Calculated properties

monoclinic Ba4Tl3InP4 (#8); optPBE-vdW; cell volume V (Z = 2): 793.8 Å³; volume per atom: 33.07 Å³
hexagonal Ti2AgCuAl2 (#187); EAM (force field) (remark: doubtful: it relaxed to a cell whose proportions differ from the given one's by over 8%); cell volume V (Z = 1): 102.7 Å³
rhombohedral MgIn2S4 (#166); r²SCAN+rVV10; cell volume V (hexagonal axes, Z = 3): 497.3 Å³; volume per atom: 23.68 Å³
tetragonal LiIn3P2Te2 (#115); PET-MAD-S 1.6+D3(BJ) (machine-learned potential); cell volume V: 227.6 Å³; number of formula units Z: 1; volume per atom: 28.45 Å³
tetragonal Fe2CoNi5 (#139); r2SCAN; cell volume V: 173.3 Å³; number of atoms in the cell: 16
CdBe4Te5 (P-4m2); r²SCAN+rVV10; cell volume V: 491.4 Å³; number of atoms in the cell: 20
spinel Tm2CdS4; PBEsol; cell volume V (Z = 8): 1337 Å³
monoclinic TiSnS4 (#8); LDA; cell volume V (12 atoms): 237.7 Å³; volume per atom: 19.81 Å³